Simulation summary

Cs1 Cu1 K2 O2 [Pnnm]
functional: r²SCAN
CBM effective mass: 0.88 m₀

La6 P2 S3 Si1 [C2/m]
functional: r²SCAN+rVV10
unscreened intraband plasma energy: 3.63 eV
minimum Drude plasma frequency over polarization directions: 3.56 eV
energy of the lowest plasmon mode: 12.00 eV
solar absorptance of an opaque sample: 66 %
T_lum (film thickness 10 nm): 62 %
energy width ΔE of the hyperbolic window: 0.00 eV

H6 O6 Rb2 Sn1 [R-3]
functional: r²SCAN
ab-plane hole mass: 16 m₀
hole effective mass along the c axis: 6.0 m₀

Mg1 Ru2 Ta1 [Fm-3m]
functional: vdW-DF3-opt2
K0: 209 GPa